Calculated properties

crystal & symmetry & system & functional & remark & result \\
\hline
Ga$_2$HfZr$_2$ & No. 127 & (100) surface plane, thickness t = 10.8 Å & SevenNet-l3i5 (machine-learned potential) & - & γ$_{surf}$ 1.6 J/m² \\
a-ZnO–ZrO$_2$–SnO$_2$ (66 mol% ZnO, 26 mol% ZrO$_2$, 8 mol% SnO$_2$) & - & - & r²SCAN with HSE06's shift & a learned potential made the glass & refractive index (633 nm) 2.055 \\
ordered Ba$_{0.5}$Ca$_{0.5}$Pt$_2$ & No. 216 & - & r2SCAN & - & unscreened Drude ħω_p 4.16 eV; lowest volume plasmon energy E$_p$ 11.27 eV; −ε′/ε″ (633 nm) 0.33; solar absorptance of an opaque sample 42 %; luminous transmittance of a 10 nm thick film 25 %; mean ε2 over 800–2500 nm (interband only, no Drude term) 24 \\
CCrN$_2$Ti$_2$ & No. 42 & under 12 GPa pressure & PBEsol+DMFT & - & maximum PM-phase persistent d-shell moment 2.205 Bohr magnetons; largest equal-time local magnetic moment of any d shell 2.664 Bohr magnetons \\
Ti3FePd2Al3 & P-62m & - & r2SCAN & - & (ρλ)_max (worst transport axis) 46.7 ×10⁻¹⁶ Ω m²; spin polarization P of the electric current -4 % \\
CeCl3·7H2O & P-1 & - & r²SCAN+rVV10 & - & energy separation to the next valence band of the same spin 0.00 eV \\
Ga$_5$Mg$_2$Zn & No. 65 & - & HSE06 & - & lowest optical phonon frequency at Γ (imaginary shown as negative) 22.80 cm⁻¹ \\
Mg2C & Fm-3m & interstitial Li, in the growth that favours it most & r²SCAN with HSE06 band edges & - & ΔE$_f$(q = +1) with the Fermi energy at the VBM 0.42 eV; ΔE$_f$(q = 0) with the Fermi energy at the VBM 1.80 eV \\
GePdPt & No. 186 & - & r2SCAN & - & E$_f$ -0.5 eV per atom \\
BrInSb$_2$Se$_4$ & No. 12 & - & r²SCAN+rVV10 shifted to the HSE06 gap & - & zero-frequency electronic refractive index 3.38; high-frequency dielectric constant 11.4; refractive index at a wavelength of 589 nm 4.51; long-wavelength birefringence 0.600; refractive-index anisotropy at 589 nm 1.444; threshold energy for direct absorption of 1 per micrometer 1.71 eV \\
rhombohedral lanthanum aluminate & - & Ag$_\text{i}$ diffusion, q=+2, unpaired electrons: 1 & HSE06 & this method missed its lab check & 3D migration barrier 1.73 eV \\
AlInN$_6$Sc$_4$ & No. 156 & - & HSE06 & - & calculated width of the largest electronic gap close to E$_F$ 1.667 eV; calculated energy of the lowest unoccupied state relative to the highest occupied state 1.667 eV \\